DFT results

La5Te4I [R-3m, no. 166]
functional: r2SCAN+rVV10
formation energy: -1.70 eV atom⁻¹

MnCoIrSi [F-43m, no. 216]
functional: r2SCAN+rVV10
formation energy: -0.57 eV atom⁻¹

Ce2CoNiN [P4/mmm, no. 123]
functional: MACE-MPA-0 (machine-learned potential)
formation energy: -0.59 eV atom⁻¹

KLi2SbS4 [I-42m, no. 121]
functional: PET-OMat-S (machine-learned potential)
formation energy: -0.88 eV atom⁻¹

K4CS4 [P-43m, no. 215], no spin
functional: HSEsol
formation energy: -0.61 eV atom⁻¹

Zr3Al3N [Fd-3m]
functional: r²SCAN
formation energy: -0.94 eV atom⁻¹

Ba3Ga3Si2SbO14 [P321]
functional: GGA-PBEsol
formation energy: -2.56 eV atom⁻¹

Au4Cu4Sn [I4/m]
functional: PET-OMAD-S (machine-learned potential)
remark: doubtful: it relaxed to a cell whose proportions differ from the given one's by over 8%
formation energy: 0.00 eV atom⁻¹

Rb2KSn2Cl7 [C2/m, no. 12]
functional: r2SCAN+rVV10
formation energy: -1.71 eV atom⁻¹

scacchite (manganese(II) chloride) [R-3m, no. 166]
functional: optB86b-vdW
formation energy: -1.26 eV atom⁻¹
experimental value: formation enthalpy = -115.2 kcal/mol, or -1.665 eV/atom (CdCl2 type, 298 K)

Pd2SnBi2 [P21/m]
functional: r2SCAN+rVV10
formation energy: -0.32 eV atom⁻¹

Mn2HgSeTe2 [Cm, no. 8]
functional: MACE-MPA-0 (machine-learned potential)
remark: not the ground state
formation energy: -0.24 eV atom⁻¹

germanium disulfide (GeS2) [F222, no. 22]
functional: r²SCAN
formation energy: -0.35 eV atom⁻¹
experimental value: GeS2 (phase not stated): formation enthalpy = -125.4 kJ/mol (298 K)

Na2DyTmS4 [P2/m]
functional: r²SCAN
formation energy: -2.15 eV atom⁻¹

ZrTi2Fe3 [P4/mmm, no. 123]
functional: r²SCAN
formation energy: -0.12 eV atom⁻¹

BeAl2B28 [P1]
functional: r²SCAN
formation energy: -0.06 eV atom⁻¹

V3Cr2Ga [P4/mmm]
functional: r²SCAN
formation energy: -0.10 eV atom⁻¹

rutile-type ZrO2 [P42/mnm]
functional: r²SCAN
formation energy: -3.68 eV atom⁻¹
experimental value: ZrO2 (phase not stated): formation enthalpy = -1101 kJ/mol (298 K)

Mg4Pd5Sb4 [R3m, no. 160]
functional: r²SCAN
formation energy: -0.64 eV atom⁻¹

YRu3B2 [P6/mmm, no. 191]
functional: GGA-PBEsol
formation energy: -0.47 eV atom⁻¹

ZnAlNO [Pca21]
functional: GGA-PBEsol
formation energy: -1.52 eV atom⁻¹

Zr2SiSb3 [P-4m2, no. 115]
functional: MS2
formation energy: -0.64 eV atom⁻¹

RbKTeO4 [Ama2, no. 40]
functional: r²SCAN
formation energy: -1.51 eV atom⁻¹

MgAm2(BO3)2 [C2/m, no. 12]
functional: r²SCAN
formation energy: -2.86 eV atom⁻¹